Simulation summary

formula, space group, functional, result
orthorhombic MoW5V2, "Pbam, #55", r2SCAN, "ħω_p (intraband, unscreened) 6.40 eV; lowest principal unscreened plasma frequency 6.14 eV; plasmonic figure of merit −ε′/ε″ at 633 nm 0.07; opaque-surface solar absorptance α_sol 36 %; daylight transmission at 10 nm thickness 19 %; width of the hyperbolic region 0.00 eV"
tetragonal Ga2MnV, "P4/mmm, #123", r2SCAN, "ħω_p (intraband, unscreened) 4.36 eV; energy of the lowest-lying plasmon 16.17 eV; opaque-surface solar absorptance α_sol 46 %; daylight transmission at 10 nm thickness 28 %; width of the hyperbolic region 0.00 eV; absorptive part ε_2 of the interband dielectric function averaged from 800 to 2500 nm 34"
tetragonal Pd15Y4Ca, "P4/mmm, #123", r2SCAN, "ħω_p (intraband, unscreened) 4.25 eV; lowest principal unscreened plasma frequency 4.06 eV; energy of the lowest-lying plasmon 9.39 eV; opaque-surface solar absorptance α_sol 51 %; daylight transmission at 10 nm thickness 22 %; width of the hyperbolic region 0.00 eV"
hexagonal Sr5Si7, "P-62m, #189", r2SCAN, "ħω_p (intraband, unscreened) 2.41 eV; lowest principal unscreened plasma frequency 0.83 eV; energy of the lowest-lying plasmon 12.90 eV; opaque-surface solar absorptance α_sol 59 %; daylight transmission at 10 nm thickness 36 %; width of the hyperbolic region 0.13 eV"
hexagonal AgNiSr2P2, "P-6m2, #187", r2SCAN, "ħω_p (intraband, unscreened) 3.39 eV; lowest principal unscreened plasma frequency 0.36 eV; energy of the lowest-lying plasmon 13.36 eV; interband absorption onset energy 0.33 eV; opaque-surface solar absorptance α_sol 60 %; daylight transmission at 10 nm thickness 47 %"
hexagonal Al2Ni3, "P6_3/mmc, #194", r2SCAN, "ħω_p (intraband, unscreened) 2.47 eV; lowest principal unscreened plasma frequency 2.24 eV; energy of the lowest-lying plasmon 17.39 eV; plasmonic figure of merit −ε′/ε″ at 633 nm 0.64; opaque-surface solar absorptance α_sol 36 %; daylight transmission at 10 nm thickness 26 %"
Pt2Si3, P63/mmc, r2SCAN, "ħω_p (intraband, unscreened) 6.06 eV; lowest principal unscreened plasma frequency 4.94 eV; plasmonic figure of merit −ε′/ε″ at 633 nm 0.03; opaque-surface solar absorptance α_sol 43 %; daylight transmission at 10 nm thickness 35 %; absorptive part ε_2 of the interband dielectric function averaged from 800 to 2500 nm 21"
cubic Pt4Mg3B3, "I-43d, #220", r2SCAN, "ħω_p (intraband, unscreened) 3.34 eV; energy of the lowest-lying plasmon 21.15 eV; opaque-surface solar absorptance α_sol 49 %; daylight transmission at 10 nm thickness 19 %; absorptive part ε_2 of the interband dielectric function averaged from 800 to 2500 nm 20"
hexagonal Ti3PN2, "P6_3/mmc, #194", r2SCAN, "ħω_p (intraband, unscreened) 4.44 eV; lowest principal unscreened plasma frequency 4.20 eV; energy of the lowest-lying plasmon 17.18 eV; plasmonic figure of merit −ε′/ε″ at 633 nm 1.0; opaque-surface solar absorptance α_sol 32 %; daylight transmission at 10 nm thickness 31 %"
cubic GaRhZrMg, "F-43m, #216", r2SCAN, "ħω_p (intraband, unscreened) 3.78 eV; energy of the lowest-lying plasmon 13.92 eV; opaque-surface solar absorptance α_sol 44 %; daylight transmission at 10 nm thickness 28 %; absorptive part ε_2 of the interband dielectric function averaged from 800 to 2500 nm 39"
orthorhombic In4CuIrSc2, "Amm2, #38", r2SCAN, "ħω_p (intraband, unscreened) 3.54 eV; lowest principal unscreened plasma frequency 2.78 eV; energy of the lowest-lying plasmon 12.95 eV; plasmonic figure of merit −ε′/ε″ at 633 nm 0.04; opaque-surface solar absorptance α_sol 44 %; daylight transmission at 10 nm thickness 26 %"
tetragonal ZnNiMn2, "P4mm, #99", r2SCAN, "ħω_p (intraband, unscreened) 3.67 eV; lowest principal unscreened plasma frequency 0.82 eV; energy of the lowest-lying plasmon 13.47 eV; opaque-surface solar absorptance α_sol 44 %; daylight transmission at 10 nm thickness 19 %; width of the hyperbolic region 0.35 eV"
monoclinic V2Ta2C3, "C2/m, #12", r2SCAN, "ħω_p (intraband, unscreened) 4.20 eV; lowest principal unscreened plasma frequency 3.69 eV; energy of the lowest-lying plasmon 23.76 eV; opaque-surface solar absorptance α_sol 45 %; daylight transmission at 10 nm thickness 23 %; width of the hyperbolic region 0.00 eV"
tetragonal Cu2MgSc, "P4/mmm, #123", r2SCAN, "ħω_p (intraband, unscreened) 6.02 eV; lowest principal unscreened plasma frequency 5.86 eV; energy of the lowest-lying plasmon 12.68 eV; plasmonic figure of merit −ε′/ε″ at 633 nm 0.30; opaque-surface solar absorptance α_sol 35 %; daylight transmission at 10 nm thickness 32 %"
tetragonal Al3Au4MgLa2, "P-4m2, #115", r2SCAN, "ħω_p (intraband, unscreened) 4.06 eV; lowest principal unscreened plasma frequency 2.68 eV; energy of the lowest-lying plasmon 11.47 eV; plasmonic figure of merit −ε′/ε″ at 633 nm 0.38; opaque-surface solar absorptance α_sol 37 %; daylight transmission at 10 nm thickness 33 %"
tetragonal ZnPdTi, "P4/nmm, #129", r2SCAN, "ħω_p (intraband, unscreened) 4.96 eV; lowest principal unscreened plasma frequency 3.41 eV; energy of the lowest-lying plasmon 12.58 eV; plasmonic figure of merit −ε′/ε″ at 633 nm 0.19; opaque-surface solar absorptance α_sol 38 %; daylight transmission at 10 nm thickness 18 %"
Ru4Rh3Pt2, C2/m, r2SCAN, "ħω_p (intraband, unscreened) 6.07 eV; lowest principal unscreened plasma frequency 5.95 eV; energy of the lowest-lying plasmon 9.30 eV; plasmonic figure of merit −ε′/ε″ at 633 nm 0.86; opaque-surface solar absorptance α_sol 19 %; daylight transmission at 10 nm thickness 8 %"
BaAg3In2, P6/mmm, r2SCAN, "ħω_p (intraband, unscreened) 4.81 eV; lowest principal unscreened plasma frequency 4.13 eV; energy of the lowest-lying plasmon 8.87 eV; plasmonic figure of merit −ε′/ε″ at 633 nm 0.61; opaque-surface solar absorptance α_sol 32 %; daylight transmission at 10 nm thickness 29 %"
tetragonal GaHfRh2, "I4/mmm, #139", r2SCAN, "ħω_p (intraband, unscreened) 4.97 eV; lowest principal unscreened plasma frequency 1.96 eV; energy of the lowest-lying plasmon 15.59 eV; opaque-surface solar absorptance α_sol 46 %; daylight transmission at 10 nm thickness 23 %; width of the hyperbolic region 0.80 eV"
tetragonal Ni8BaAs4, "I4/m, #87", r2SCAN, "ħω_p (intraband, unscreened) 2.86 eV; energy of the lowest-lying plasmon 15.52 eV; plasmonic figure of merit −ε′/ε″ at 633 nm 0.18; opaque-surface solar absorptance α_sol 42 %; daylight transmission at 10 nm thickness 32 %; width of the hyperbolic region 0.00 eV"
In5Se, C2/m, r2SCAN, "ħω_p (intraband, unscreened) 5.25 eV; lowest principal unscreened plasma frequency 4.46 eV; energy of the lowest-lying plasmon 11.98 eV; plasmonic figure of merit −ε′/ε″ at 633 nm 0.58; opaque-surface solar absorptance α_sol 28 %; daylight transmission at 10 nm thickness 18 %"
cubic Tl3Pr, "Pm-3m, #221", r2SCAN, "ħω_p (intraband, unscreened) 5.91 eV; energy of the lowest-lying plasmon 10.93 eV; plasmonic figure of merit −ε′/ε″ at 633 nm 0.77; opaque-surface solar absorptance α_sol 27 %; daylight transmission at 10 nm thickness 23 %; absorptive part ε_2 of the interband dielectric function averaged from 800 to 2500 nm 45"
ScNiZn4, C2/m, r2SCAN, "ħω_p (intraband, unscreened) 4.69 eV; lowest principal unscreened plasma frequency 3.91 eV; energy of the lowest-lying plasmon 13.19 eV; plasmonic figure of merit −ε′/ε″ at 633 nm 0.43; opaque-surface solar absorptance α_sol 33 %; daylight transmission at 10 nm thickness 25 %"
monoclinic InY6Si2Se3, "C2/m, #12", r2SCAN+rVV10, "ħω_p (intraband, unscreened) 2.17 eV; lowest principal unscreened plasma frequency 1.63 eV; energy of the lowest-lying plasmon 15.17 eV; opaque-surface solar absorptance α_sol 56 %; daylight transmission at 10 nm thickness 42 %; width of the hyperbolic region 0.00 eV"
tetragonal Zn8Ni4Mg, "I4/mmm, #139", r2SCAN, "ħω_p (intraband, unscreened) 6.43 eV; lowest principal unscreened plasma frequency 4.85 eV; energy of the lowest-lying plasmon 12.88 eV; plasmonic figure of merit −ε′/ε″ at 633 nm 0.13; opaque-surface solar absorptance α_sol 35 %; daylight transmission at 10 nm thickness 29 %"
Ni2ZnSi2, P-3m1, r2SCAN, "ħω_p (intraband, unscreened) 5.20 eV; energy of the lowest-lying plasmon 18.80 eV; opaque-surface solar absorptance α_sol 48 %; daylight transmission at 10 nm thickness 24 %; width of the hyperbolic region 0.00 eV; absorptive part ε_2 of the interband dielectric function averaged from 800 to 2500 nm 14"
monoclinic SnPdNb2, "P2_1/m, #11", r2SCAN, "ħω_p (intraband, unscreened) 4.21 eV; lowest principal unscreened plasma frequency 2.50 eV; energy of the lowest-lying plasmon 15.80 eV; plasmonic figure of merit −ε′/ε″ at 633 nm 0.12; opaque-surface solar absorptance α_sol 37 %; daylight transmission at 10 nm thickness 19 %"
monoclinic Sn2Pd2Sr, "P2_1/m, #11", r2SCAN, "ħω_p (intraband, unscreened) 4.90 eV; lowest principal unscreened plasma frequency 3.49 eV; energy of the lowest-lying plasmon 11.85 eV; plasmonic figure of merit −ε′/ε″ at 633 nm 1.2; opaque-surface solar absorptance α_sol 32 %; daylight transmission at 10 nm thickness 45 %"
orthorhombic PtBa2Ge, "Amm2, #38", r2SCAN, "ħω_p (intraband, unscreened) 2.26 eV; lowest principal unscreened plasma frequency 1.16 eV; energy of the lowest-lying plasmon 8.90 eV; opaque-surface solar absorptance α_sol 58 %; daylight transmission at 10 nm thickness 39 %; width of the hyperbolic region 0.00 eV"
HfTa2Pd9, I4/mmm, r2SCAN, "ħω_p (intraband, unscreened) 4.22 eV; lowest principal unscreened plasma frequency 3.18 eV; energy of the lowest-lying plasmon 9.93 eV; opaque-surface solar absorptance α_sol 48 %; daylight transmission at 10 nm thickness 17 %; width of the hyperbolic region 0.00 eV"
tetragonal Al2Pt4PdY, "I4/mmm, #139", r2SCAN, "ħω_p (intraband, unscreened) 4.16 eV; lowest principal unscreened plasma frequency 4.07 eV; energy of the lowest-lying plasmon 16.20 eV; opaque-surface solar absorptance α_sol 45 %; daylight transmission at 10 nm thickness 21 %; width of the hyperbolic region 0.00 eV"
RhIrZn4Ge2, P-6m2, r2SCAN, "ħω_p (intraband, unscreened) 5.54 eV; lowest principal unscreened plasma frequency 2.25 eV; energy of the lowest-lying plasmon 17.73 eV; opaque-surface solar absorptance α_sol 47 %; daylight transmission at 10 nm thickness 29 %; width of the hyperbolic region 0.32 eV"